| crystal | space group | system | functional | remark | bulk elastic modulus [GPa] |
|---|---|---|---|---|---|
| orthorhombic lithium magnesium rhodium fluoride (LiMg4RhF12) | Cmm2 | - | DFT-r2SCAN | - | 93 |
| monoclinic ScSbO4 | P2_1/c | - | DFT-r2SCAN | - | 195 |
| tetragonal thallium copper selenide (TlCuSe) | P4/nmm | - | r²SCAN+rVV10 | - | 35 |
| monoclinic intermetallic Ti5Rh6In | P2/m | - | DFT-r2SCAN | - | 197 |
| orthorhombic yttrium manganese germanide (YMnGe2) | Cmcm | - | DFT-PBEsol | not the ground state | 98 |
| LaCdIn5 | P4/mmm | - | DFT-PBEsol | - | 53 |
| tetragonal intermetallic CaAg4Al2 | I4/mmm | - | DFT-r2SCAN | - | 87 |
| BeP2O6 | P21/c | - | DFT-r2SCAN | - | 50 |
| hexagonal actinium iridium silicide (AcIr6Si4) | P-6m2 | - | DFT-r2SCAN | - | 243 |
| orthorhombic barium indium aluminum silicide (Ba3InAlSi2) | Imm2 | - | DFT-r2SCAN | - | 37 |
| MnFeAs | P-62m | - | DFT-r2SCAN | - | 84 |
| rhombohedral zirconium titanium sulfide (Zr3TiS8) | R-3m | - | r²SCAN+rVV10 | - | 37 |
| Ti2PdSi2 | Immm | - | DFT-PBEsol | - | 167 |
| Fe8RhS8 | Fmmm | - | DFT-r2SCAN | - | 80 |
| monoclinic intermetallic Ca2MgGa3 | Cm | - | DFT-r2SCAN | - | 48 |
| rhombohedral In2Al3AsBi4 | R3m | on the lattice of In2Al3AsSb4 | DFT-PBEsol | - | 60 |
| orthorhombic magnesium mercury telluride (MgHgTe2) | Pmn2_1 | - | r²SCAN+rVV10 | - | 40 |
| tetragonal intermetallic SrMg4Ir2 | P4_2/mnm | - | DFT-r2SCAN | - | 69 |
| monoclinic HgCd2STe2 | C2 | - | DFT-r2SCAN | - | 38 |
| HfPtPdAu | I-4m2 | - | DFT-PBEsol | - | 213 |
| orthorhombic Ba2SiS4 | Pnma | - | DFT-r2SCAN | - | 38 |
| monoclinic nickel iron titanium oxide (Ni7Fe10TiO24) | C2/m | - | DFT-r2SCAN | - | 201 |
| monoclinic aluminum titanium bromide (Al2TiBr8) | C2/c | - | r²SCAN+U+rVV10 | - | 12 |
| hexagonal Cr4AlC2P | P-6m2 | - | DFT-r2SCAN | - | 146 |
| tetragonal intermetallic Cu2AgZn | P4/mmm | - | DFT-HSE06 | - | 107 |
| tetragonal intermetallic Ru2CuAl | P4/mmm | - | DFT-r2SCAN | - | 231 |
| trigonal La6Ge2VS14 | P3 | - | DFT-r2SCAN | - | 64 |
| cubic nickel chromium sulfide (Ni3CrS4) | P-43m | - | DFT-r2SCAN | - | 59 |
| Ca2Cu3Zn2 | C2/m | - | DFT-r2SCAN | - | 59 |
| cubic intermetallic Cr4RuPt | F-43m | - | DFT-r2SCAN | - | 282 |
| orthorhombic LaMn2Si2N | Cmmm | - | PET-OMat-S (machine-learned potential) | - | 129 |
| rhombohedral intermetallic BaMgAg2 | R-3m | - | HSE03 | - | 31 |